Calculations on Co$_{2}$MnS$_{4}$ (Fd$\bar{3}$m, No. 227) with r2SCAN yield an EFG asymmetry parameter η at the S site of 0.00, a S NQCC (absolute value) of 1.45 MHz and a highest NQR transition frequency for S of 0.723 MHz. With r2SCAN, we obtain for LuCuAs2 (P4/nmm) an avg. Bader vol. (Lu) of 14.2 Å^3, an avg. Bader vol. (Cu) of 12.7 Å^3 and an avg. Bader vol. (As) of 22.3 Å^3. Calculations on a defect pair of a carbon dopant on a silicon site and a boron dopant on a silicon site in α-quartz silicon(IV) oxide (P3$_{2}$21, No. 154) with HSE06 yield a net magnetic moment of the defect with charge 0 of 1 Bohr magnetons and a net magnetic moment of the defect with charge -1 of 0 Bohr magnetons. With r2SCAN, we obtain for a neutral ruthenium vacancy in Ru$_{3}$Sn$_{7}$ (Im$\bar{3}$m, No. 229) (μ_Ru at the Ru-rich limit) an E$_{f}$ of 1.16 eV. Calculations on a manganese dopant on a copper site in Ti$_{4}$CuGaN$_{2}$ (P$\bar{6}$m2, No. 187) (1 in every 4 substituted) with HSE06 yield a DOS within ~0.4 eV of E$_{F}$ of 0.346 states/eV per atom, a spin polarization around the Fermi energy of -0.40 %, a cell spin magnetic moment of 3.693 Bohr magnetons and a maximum site-projected spin moment of 4.356 Bohr magnetons. Calculations on MnInF3 (Ama2) with HSE06 yield a max. abs. magnetic moment per Mn atom (within atomic spheres) of 4.11 Bohr magnetons. With Eliashberg theory (on r²SCAN's linear response, with PBEsol's spin-orbit correction), we obtain for C15 HfW$_{2}$ (Fd$\bar{3}$m, No. 227) an electronic heat capacity coefficient calculated with r2SCAN, after any correction for spin-orbit interaction of 3.08 mJ/(mol K²), an anisotropic Eliashberg Tc with the r2SCAN functional (incl. SOC correction, if any) of 0.0 K, an electron-phonon interaction constant λ of 0.19, a superconducting T$_{c}$ within the isotropic approximation to Eliashberg theory of 0.0 K, a product λ⟨ω²⟩ of EPC constant and mean square phonon frequency in r2SCAN, with any SOC correction of 66 meV² and a logarithmic moment ω$_{log}$ of the Eliashberg spectral function at the r2SCAN level, after any spin-orbit correction of 17.4 meV. Calculations on Sr4GeP4 (P42/nmc) with HSE06 yield a computed band-gap energy of 0.98 eV.